DFT results

Calculations on B3Re7 (space group P63mc) with r2SCAN yield a unit cell volume (Z = 2) of 238.2 Å³.
Calculations on NbP3Ta2 (space group P-62m) with PET-OMat-S (machine-learned potential) yield a unit cell volume (6 atoms) of 96.16 Å³ and a volume per atom of 16.03 Å³.
Calculations on Ag4Hg (space group Immm) with r2SCAN+rVV10 yield a unit cell volume (Z = 2) of 177.4 Å³.
With PBEsol, we obtain for PdSr2 (space group Pnma) a unit cell volume of 374.2 Å³, a number of formula units Z of 4 and a volume per atom of 31.19 Å³.
Calculations on Si2GeSn (space group P-4m2) with CHGNet 0.3.0 (machine-learned potential) yield a unit cell volume of 99.34 Å³, a number of formula units Z of 1 and a volume per atom of 24.83 Å³.
With r2SCAN, we obtain for Ba2BiO6Pu (space group C2/m) a unit cell volume of 338.2 Å³ and a number of formula units Z of 2.
With SG4, we obtain for WC-type BRu a unit cell volume (2 atoms) of 19.79 Å³.
With N12, we obtain for WTiZrSnS8 (space group P-1) a unit cell volume of 254.2 Å³ and a number of formula units Z of 1.
With r2SCAN, we obtain for Cu4S4Zn (space group I-42m) a unit cell volume of 303.1 Å³ and a number of atoms in the cell of 18.
Calculations on Pb5Si2C (space group P3m1) with SevenNet-0 (machine-learned potential) yield a unit cell volume (8 atoms) of 223.8 Å³.
Calculations on GeO8SnZr2 (space group I-4) with PBEsol yield a unit cell volume of 261.9 Å³, a number of formula units Z of 2 and a volume per atom of 10.91 Å³.
With r2SCAN+rVV10, we obtain for BaCu2S4Si (space group I-42m) a unit cell volume of 327.2 Å³ and a number of atoms in the cell of 16.